r2SCAN+rVV10 predicts that ZnSeF6 (space group #2) has an E_f of -2.08 eV per atom.
r²SCAN predicts that As substituting for O (site 1 of 4) in CaGe2O5 (space group #55) (1/20 substitution) has an a of 7.514 Å, a b-axis lattice constant of 8.421 Å, a c of 5.864 Å, a ⟨dNN⟩ (dopant site, 2-fold coordination) of 2.302 Å and a lattice volume change on a per-atom basis of 6.229 %.
r2SCAN+rVV10 predicts that glassy Al0.52Hf0.32Si0.16O1.491N0.166 (remark: a learned potential made the glass) has a glass-limit thermal conductivity at 300 K from Cahill's formula of 1.1 W m⁻¹ K⁻¹, a Cahill-Pohl minimum thermal conductivity at high temperature of 1.3 W m⁻¹ K⁻¹, a longitudinal wave velocity of 5.78 km s⁻¹ and a transverse sound velocity vt of 3.12 km s⁻¹.
r²SCAN gives Rb2AgRhF6 (space group #225) a shear modulus of 18.3 GPa, an E-modulus of 49.7 GPa, a Poisson ratio of 0.35, a crystal density of 5.04 g/cm3, a bulk modulus of elasticity of 57.1 GPa and a universal elastic anisotropy index of 1.0.
r²SCAN gives WFe2 (space group #227) a Vzz(W) of 0.00 ×10²¹ V/m², a Vzz(Fe) of -3.80 ×10²¹ V/m² and a quadrupole asymmetry parameter for iron of 0.00.
r²SCAN predicts that ordered AgIn0.5Ga0.5S2 (space group #82) has a hole effective mass in the ab plane of 1.3 m0 and an effective hole mass along the crystallographic c axis of 0.74 m0.
GGA-PBEsol predicts that WTa2 (space group P-1) has a N(E) within ~0.2 eV of EF of 0.921 states/eV per atom.
r²SCAN gives Ta10Ag10Zn17Ge4 (space group #83) an E_f of -0.11 eV per atom.
GGA-PBEsol predicts that CaBePH (space group #156) has a lowest optical phonon frequency at Γ (imaginary shown as negative) of 229.3 1/cm, an average electronic part of the relative permittivity of 9.163 and a directionally averaged long-wavelength refractive index of 3.027.
HSE06 predicts that Cs2LiHg3F12 (space group #148) has a calculated minimum direct band gap of 2.33 eV and a calculated band gap in the presence of spin-orbit coupling of 2.25 eV.
r²SCAN gives Y8RhIn3 (space group #186) a Vzz(Rh) of 3.17 ×10²¹ V/m², a quadrupole asymmetry parameter for rhodium of 0.00, a Vzz(In) of 5.35 ×10²¹ V/m², a quadrupole asymmetry parameter for indium of 0.76, a magnitude of the In quadrupole coupling constant of 99.8 MHz and a frequency of the uppermost In NQR line of 15.8 MHz.
HSE06 gives IrBiSe (space group #198) a calculated bandgap of 1.23 eV.
r²SCAN gives Hf2NiRuSb2 (space group #122) (remark: signs depend on the cell's orientation) a piezoelectric coefficient d14 of 3.5 pC/N and a piezoelectric coefficient d36 of 3.7 pC/N.
r²SCAN predicts that the 237Np Mössbauer spectrum of Na3CrNp2N6 (space group C2/m) has a Np isomer shift relative to NpAl2 of -49 mm/s.
HSE06 predicts that TlErS2 (space group #166) (remark: 4f levels left out) has a calculated bandgap of 1.92 eV.
GGA-PBEsol predicts that Mn substituting for Hg in β-mercury sulfide (1/16 substitution) has a net spin magnetic moment per cell of 4.926 μ_B and a largest atomic spin magnetic moment of 4.027 μ_B.
vdW-DF-cx gives SrV2PdSe8 (space group P-3) (remark: without LO-TO splitting) an ω_max(Γ) of 379 1/cm.
r2SCAN+U gives Sr5FeMo4O15 (space group P1) a net spin moment of 0.00 μB per atom.
r²SCAN gives dicalcium nitride (space group #227) an intensity reflection coefficient at 450 nm of 19 %, an intensity reflection coefficient at 550 nm of 22 %, an intensity reflection coefficient at 633 nm of 14 % and an intensity reflection coefficient at 650 nm of 12 %.
r2SCAN+U predicts that BiMnWO6 (space group #9) (for T = 600 K) has a frequency at 50% cumulative lattice thermal conductivity for 100 nm grains of 51 1/cm and a frequency at 90% cumulative lattice thermal conductivity for 100 nm grains of 326 1/cm.
r²SCAN predicts that SrHfGeO5 (space group #15) has an O 2p electron count per atom (filled states) of 5.1 and an occupied O 2p band centre relative to the VBM of -2.01 eV.
r²SCAN gives Ti6BiSb (space group #38) a Vzz(Bi) of 7.31 ×10²¹ V/m², a quadrupole asymmetry parameter for bismuth of 0.24, a magnitude of the Bi quadrupole coupling constant of 74.5 MHz, a frequency of the uppermost Bi NQR line of 12.4 MHz, a Vzz(Sb) of 3.70 ×10²¹ V/m² and a quadrupole asymmetry parameter for antimony of 0.27.
strained cells' levels (r2SCAN, without spin-orbit coupling) gives ilmenite-type CuVO3 (space group #148) (temperature: 900, bands: hse06, carriers: holes, doping: 19) a deformation potential constant for holes of 1.9 eV.
WC predicts that CuAgGa4As2Te4 (space group #21) has an E_f of -0.19 eV per atom.